Computed values

[r2SCAN] Nb15Ru [Pm-3m]: Nb 4d partial density of states at the Fermi level per eV per Nb atom = 1.05, Ru 4d partial density of states at the Fermi level per eV per Ru atom = 0.54
[r2SCAN] YAu2Bi [Fm-3m]: Y 4d partial density of states at the Fermi level per eV per Y atom = 0.41, Au 5d partial density of states at the Fermi level per eV per Au atom = 0.052, Bi 6s partial density of states at the Fermi level per eV per Bi atom = 0.032, Bi 6p partial density of states at the Fermi level per eV per Bi atom = 0.39
[r2SCAN] La7Ir2Te2 [Imm2]: La 5d partial density of states at the Fermi level per eV per La atom = 0.73, La 4f partial density of states at the Fermi level per eV per La atom = 0.069, Ir 5d partial density of states at the Fermi level per eV per Ir atom = 0.21, Te 5s partial density of states at the Fermi level per eV per Te atom = 0.017, Te 5p partial density of states at the Fermi level per eV per Te atom = 0.073
[r2SCAN] YSc2Zr [Amm2]: Y 4d partial density of states at the Fermi level per eV per Y atom = 1.09, Sc 3d partial density of states at the Fermi level per eV per Sc atom = 1.11, Zr 4d partial density of states at the Fermi level per eV per Zr atom = 1.22
[r2SCAN] HfNbPd [P4/nmm]: Hf 5d partial density of states at the Fermi level per eV per Hf atom = 0.80, Nb 4d partial density of states at the Fermi level per eV per Nb atom = 0.84, Pd 4d partial density of states at the Fermi level per eV per Pd atom = 0.15
[r2SCAN] YbGa4 [C2/m]: Yb 5d partial density of states at the Fermi level per eV per Yb atom = 0.15, Yb 4f partial density of states at the Fermi level per eV per Yb atom = 0.29, Ga 4s partial density of states at the Fermi level per eV per Ga atom = 0.050, Ga 4p partial density of states at the Fermi level per eV per Ga atom = 0.12
[r2SCAN+rVV10] BiInSn2Te4 [I-4m2]: Te 5s partial density of states at the Fermi level per eV per Te atom = 0.019, Te 5p partial density of states at the Fermi level per eV per Te atom = 0.11
[r2SCAN] C14 zirconium dialuminide [P6_3/mmc]: Zr 4d partial density of states at the Fermi level per eV per Zr atom = 0.74, Al 3p partial density of states at the Fermi level per eV per Al atom = 0.048